{"formula": "Al1 Hf4 Pt1", "sg": "I422, No. 97", "xc": "DFT (r2SCAN)", "rigidity modulus [GPa]": 28.6, "elastic modulus [GPa]": 80.3, "Poisson's ratio": 0.40, "mass density [g cm⁻³]": 13.1, "K [GPa]": 138, "universal elastic anisotropy (AU)": 1.7}
{"formula": "Cu4 Hf2 Ni3(001) slab", "sg": "C2/m, No. 12", "case": "slab thickness = 18.1 Å", "xc": "r2SCAN+rVV10", "vacuum work function [eV]": 4.88}